Simulation summary

monoclinic ThSe2Cl2 (C2/m) by rVV10 => V/N 29.6 Å³/atom
orthorhombic Ni3Zn2Ge (Cmmm) by r2SCAN meta-GGA => orbital-resolved DOS at E_F for Ni 3d (eV⁻¹ per Ni atom) 0.60, orbital-resolved DOS at E_F for Zn 3d (eV⁻¹ per Zn atom) 0.011, orbital-resolved DOS at E_F for Ge 4s (eV⁻¹ per Ge atom) 0.077, orbital-resolved DOS at E_F for Ge 4p (eV⁻¹ per Ge atom) 0.33